Computed values

crystal & space group & case & theory & result & expt. \\
\hline
cubic NaBaIrH₆ & F4̄3m & CB electrons & HSE06 with spin–orbit coupling & thermopower at 600 K for a doping level of 1e+18 cm⁻³ -630 μV K⁻¹; thermopower at 600 K for a doping level of 1e+19 cm⁻³ -432 μV K⁻¹; thermopower at 600 K for a doping level of 1e+20 cm⁻³ -239 μV K⁻¹; thermopower at 600 K for a doping level of 1e+21 cm⁻³ -84 μV K⁻¹ & - \\
tetragonal VMn₃Ir₁₂ & P4/mmm & - & r2SCAN with spin–orbit coupling & spin contribution to the magnetization 0.15 T & - \\
Rb2GaTe3O12 & R-3m & - & r²SCAN & magnetisation μ0M 0.045 T; P(EF) -100 % & - \\
cubic Pd₃Cu₄Ag & Im3̄m & - & r²SCAN & volume 13.4 Å3/atom & - \\
hexagonal Ca₂Cu₃Ga₆ & P6̄2m & - & r²SCAN & ε1 at 633 nm -8.5; imaginary part of the dielectric function at 633 nm 20 & - \\
Cs2AgBiBr6 & Fm-3m & -1.2% biaxial strain in the (001) plane & PET-OMat-S (machine-learned potential) & E_strained − E_unstrained 0.944 meV atom⁻¹; average of the two in-plane principal stresses (tension taken as positive) -0.368 GPa & - \\
C22H17N & C2 & - & r2SCAN+rVV10 & C 2p orbital occupancy per atom 2.9; C 2p-band center vs. VBM (occupied states) -5.15 eV; H 1s orbital occupancy per atom 0.7; H 1s-band center vs. VBM (occupied states) -6.37 eV; N 2p orbital occupancy per atom 3.2; N 2p-band center vs. VBM (occupied states) -6.33 eV & - \\
NiPd2Au & R-3m & - & r²SCAN & m(Ni) 1.17 Bohr magnetons; m(Pd) 0.22 Bohr magnetons & - \\
monoclinic NiTi₃O₇ & P2₁/m & non-spin-polarized & HSE & calculated band gap 3.34 eV & - \\
Cs3Ce3PuSe8 & R-3m & - & HSE & calculated direct gap Eg^dir 1.01 eV & - \\
monoclinic Ca₂MgMoO₆ & P2₁/c & - & r²SCAN & electron effective mass for density of states calculations 2.1 mₑ; Nc at 300 K 7.4e+19 cm^-3; energy separation to the next conduction band 0.00 eV; effective mass of a hole (m*h) 11 mₑ; mh* (DOS) 16 mₑ; Nv at 300 K 1.5e+21 cm^-3 & - \\
2H-TaS₂ & - & - & vdW-DF3-opt2 & density 7.17 g/cm^3; formation energy with respect to competing phases -7 meV atom⁻¹; total density of states (TDOS) at EF 0.79 per eV per atom & density = 6.86 g/cm³ (hexagonal) \\